compound	symmetry	case	theory	result
Sr2Ag2US6	C2/m	-	r2SCAN+rVV10	average QTAIM atomic volume of Ag 21.1 Å3; average QTAIM atomic volume of Sr 19.1 Å3; average QTAIM atomic volume of U 17.2 Å3; average QTAIM atomic volume of S 30.8 Å3
(101) chalcopyrite beryllium silicon nitride surface	-	terminated by half a plane of N, with Be, N and Si beneath, from the bulk band edges	hybrid DFT (HSE06)	E_vac − E_VBM 8.75 eV